Simulation summary

1. intermetallic Li<sub>2</sub>CaSc<sub>3</sub>Al<sub>4</sub> (P4/mmm, #123): DFT (r2SCAN) cell volume V (10 atoms) 205.4 Å³
2. magnesium cadmium oxide Mg<sub>2</sub>CdO<sub>3</sub> (P-3m1, #164): DFT (r2SCAN) volume of the conventional unit cell 63.24 Å³, number of atoms in the cell 6
3. B2 InPd: MACE-MPA-0 (machine-learned potential) volume of the unit cell 35.67 Å³, number of formula units Z 1
4. Co3RhSn3Ge3Te6 (R3): DFT (r2SCAN) unit cell volume (hexagonal axes) 2190 Å³, number of formula units Z 6
5. lithium niobium oxide Li<sub>2</sub>NbO<sub>3</sub> (C2/m, #12): DFT (r2SCAN) unit cell volume 229.0 Å³, number of formula units Z 4, volume per atom 9.540 Å³
6. intermetallic Mn<sub>2</sub>Au<sub>3</sub> (I4/mmm, #139): r2SCAN+rVV10 unit-cell volume 163.7 Å³, number of atoms in the cell 10, volume per atom 16.37 Å³
7. Ta4NbFe (C2/m): DFT (r2SCAN) unit cell volume (12 atoms) 201.6 Å³, volume per atom 16.80 Å³
8. Cl<sub>4</sub>Pb<sub>5</sub>Si<sub>2</sub>Sr (C2/m, #12): hybrid DFT (HSE06) cell volume 773.7 Å³, number of formula units Z 2
9. intermetallic MgGa<sub>3</sub> (P4/mmm, #123): TM volume of the conventional unit cell (Z = 1) 68.23 Å³
10. intermetallic HfGaAl<sub>2</sub> (Fmmm, #69): BEEF-vdW unit cell volume (Z = 4) 277.7 Å³
11. Al<sub>2</sub>AsP (P3m1, #156): DFT-PBEsol unit-cell volume 86.62 Å³, number of formula units Z 1, volume per atom 21.65 Å³
12. Mo3IrCuAl3 (P3m1): PET-MAD-S 1.6 (machine-learned potential) unit cell volume 124.9 Å³, number of formula units Z 1
13. strontium gold antimonide Sr<sub>2</sub>AuSb<sub>2</sub> (C2/m, #12): r2SCAN+rVV10 volume of the conventional unit cell (20 atoms) 613.6 Å³
14. cesium nickel arsenide CsNiAs (P4/nmm, #129): r2SCAN+rVV10 volume of the conventional unit cell 193.5 Å³, number of formula units Z 2
15. intermetallic CoNi<sub>2</sub>Ag (R-3m, #166): DFT-PBEsol conventional cell volume (hexagonal axes, Z = 3) 144.8 Å³
16. hafnium titanium silicide HfTiSi<sub>2</sub> (P2<sub>1</sub>/m, #11): PBEsol+D3(BJ) volume of the conventional unit cell 121.1 Å³, number of formula units Z 2
17. intermetallic Sr<sub>4</sub>Zn (I4/mmm, #139): AM05 cell volume (Z = 2) 388.5 Å³
18. strontium hafnium tin oxide Sr<sub>2</sub>HfSnO<sub>6</sub> (I4/m, #87): MACE-MPA-0 (machine-learned potential) unit cell volume 275.4 Å³, number of atoms in the cell 20
19. Ca2Ir2Sn3 (C2/m): DFT (r2SCAN) cell volume (14 atoms) 313.6 Å³, volume per atom 22.40 Å³
20. IO<sub>6</sub>Sr<sub>2</sub> (P4/mnc, #128): DFT (r2SCAN) volume of the conventional unit cell 267.1 Å³, number of formula units Z 2
21. InSbSe<sub>2</sub> (C2/m, #12): SOGGA conventional cell volume (Z = 4) 465.6 Å³, volume per atom 29.10 Å³
22. Pd2GeSi (Pmn21): PET-OMat-S (machine-learned potential) unit cell volume (8 atoms) 126.7 Å³, volume per atom 15.84 Å³
23. AlAs<sub>2</sub>BGaN (Cm, #8): WC cell volume (24 atoms) 384.9 Å³
24. LiTaO3 (R-3c): DFT-PBE volume of the unit cell (hexagonal axes) 324.3 Å³, number of atoms in the cell 30
25. lithium copper indium sulfide LiCuIn<sub>2</sub>S<sub>4</sub> (I-4, #82): DFT-PBE cell volume 360.2 Å³, number of formula units Z 2
26. antiperovskite Sr3SnO (Pm-3m): optPBE-vdW unit-cell volume 138.4 Å³, number of atoms in the cell 5, volume per atom 27.68 Å³
27. lanthanum ruthenium phosphide LaRu<sub>4</sub>P<sub>12</sub> (Im-3, #204): HSEsol conventional cell volume 509.7 Å³, number of formula units Z 2
28. Ca3Zr3Sn2C2 (P-4m2): DFT-PBE cell volume V 215.0 Å³, number of formula units Z 1
29. LiMg<sub>4</sub>O<sub>16</sub>P<sub>4</sub>Sc (P-1, #2): DFT (r2SCAN) unit-cell volume 325.8 Å³, number of atoms in the cell 26
30. YCoSc6Br12 (R-3): r2SCAN+rVV10 volume of the conventional unit cell (hexagonal axes) 1601 Å³, number of atoms in the cell 60
31. B-type scandium(III) oxide (C2/m, #12): DFT (r2SCAN) unit cell volume (30 atoms) 332.1 Å³
32. Cs4AsI (Imma): DFT (r2SCAN) conventional cell volume 2815 Å³, number of atoms in the cell 48